{"formula": "Ru6NbY5", "sg": "Immm", "xc": "r²SCAN", "volume of the unit cell (24 atoms) [Å³]": 451.9, "volume per atom [Å³]": 18.83}
{"formula": "SnSr2", "sg": "Fm-3m", "xc": "r²SCAN", "volume of the unit cell [Å³]": 513.7, "number of atoms in the cell": 12}
{"formula": "RuCoAl2", "sg": "Fm-3m", "xc": "PBE", "volume of the unit cell [Å³]": 202.1, "number of formula units Z": 4}
{"formula": "Mn3O5F", "sg": "P-1", "xc": "r2SCAN+U", "volume of the unit cell (18 atoms) [Å³]": 176.8}
{"formula": "Ga2ZnCu3", "sg": "R3m", "xc": "r²SCAN", "volume of the unit cell (hexagonal axes, 18 atoms) [Å³]": 251.6}
{"formula": "Mg4As2O", "sg": "I4/mmm", "xc": "PBEsol", "volume of the unit cell [Å³]": 230.2, "number of atoms in the cell": 14, "volume per atom [Å³]": 16.44}
{"formula": "Mg3N", "sg": "P6322", "xc": "PBEsol", "volume of the unit cell [Å³]": 128.7, "number of formula units Z": 2}
{"formula": "GaTlCa", "sg": "P-6m2", "xc": "r²SCAN", "volume of the unit cell (Z = 2) [Å³]": 147.6}
{"formula": "Pd2Ni3V2", "sg": "C2/m", "xc": "r²SCAN", "volume of the unit cell (14 atoms) [Å³]": 173.6, "volume per atom [Å³]": 12.40}
{"formula": "Li2B4O7", "sg": "I41cd", "xc": "optB88-vdW", "volume of the unit cell (104 atoms) [Å³]": 930.8, "volume per atom [Å³]": 8.950}
{"formula": "NiSnO3", "sg": "Cmcm", "xc": "r2SCAN+U", "volume of the unit cell (Z = 4) [Å³]": 215.0, "volume per atom [Å³]": 10.75}
{"formula": "AcInOSe2", "sg": "P4/nmm", "xc": "r²SCAN", "volume of the unit cell (10 atoms) [Å³]": 243.8}
{"formula": "1T-PdS2", "sg": "P-3m1", "xc": "r²SCAN", "volume of the unit cell [Å³]": 59.37, "number of atoms in the cell": 3}
{"formula": "AgBa6O2", "sg": "C2/c", "xc": "r2SCAN+rVV10", "volume of the unit cell [Å³]": 1608, "number of atoms in the cell": 36}
{"formula": "Ga4Ti8N", "sg": "P4/mmm", "xc": "r²SCAN", "volume of the unit cell [Å³]": 195.7, "number of atoms in the cell": 13, "volume per atom [Å³]": 15.05}
{"formula": "rock-salt InP", "sg": "Fm-3m", "xc": "PBEsol", "volume of the unit cell [Å³]": 162.2, "number of atoms in the cell": 8}
{"formula": "Pt5Ba4Cs", "sg": "Cmcm", "xc": "PBE", "volume of the unit cell (Z = 4) [Å³]": 1288, "volume per atom [Å³]": 32.19}
{"formula": "Au6PdAg", "sg": "I4/mmm", "xc": "PET-MAD-S 1.6 (machine-learned potential)", "volume of the unit cell (16 atoms) [Å³]": 278.2}
{"formula": "TaTiHf4Si4", "sg": "P4/m", "xc": "SCAN+rVV10", "volume of the unit cell (Z = 1) [Å³]": 168.1}
{"formula": "KAu3Sn3", "sg": "Pmmn", "xc": "r²SCAN", "volume of the unit cell (14 atoms) [Å³]": 340.6}
{"formula": "Rb4PoO5", "sg": "P-1", "xc": "r²SCAN", "volume of the unit cell (20 atoms) [Å³]": 399.2}
{"formula": "NiAs-type CoAs", "xc": "r²SCAN", "volume of the unit cell (4 atoms) [Å³]": 53.71}
{"formula": "Nb2YB6", "sg": "P6/mmm", "xc": "r²SCAN", "volume of the unit cell (Z = 1) [Å³]": 90.09, "volume per atom [Å³]": 10.01}
{"formula": "CrB-type NbB", "xc": "PBE0", "volume of the unit cell (8 atoms) [Å³]": 90.08}
{"formula": "GaBeAsTe", "sg": "I212121", "xc": "r²SCAN", "volume of the unit cell [Å³]": 363.5, "number of atoms in the cell": 16}
{"formula": "Cd2OSe", "sg": "I-42d", "xc": "r²SCAN", "volume of the unit cell (Z = 4) [Å³]": 348.0}
{"formula": "Ga2BP3", "sg": "P3m1", "xc": "PBE+D3", "volume of the unit cell (6 atoms) [Å³]": 105.3}
{"formula": "Ca2MnFeSn2", "sg": "P-4m2", "xc": "r²SCAN", "volume of the unit cell (6 atoms) [Å³]": 147.2, "volume per atom [Å³]": 24.54}
{"formula": "La3Cu3Sb4", "sg": "R-3m", "xc": "r2SCAN+rVV10", "volume of the unit cell (hexagonal axes, Z = 3) [Å³]": 772.2}
{"formula": "NiCoGe2Si2", "sg": "R-3m", "xc": "PBEsol", "volume of the unit cell (hexagonal axes) [Å³]": 248.0, "number of atoms in the cell": 18}
{"formula": "Co2V3O8H3", "sg": "R3", "xc": "r²SCAN", "volume of the unit cell (hexagonal axes, 48 atoms) [Å³]": 445.0}
{"formula": "Ga4Sr3O9", "sg": "P-1", "xc": "r²SCAN", "volume of the unit cell (32 atoms) [Å³]": 484.5, "volume per atom [Å³]": 15.14}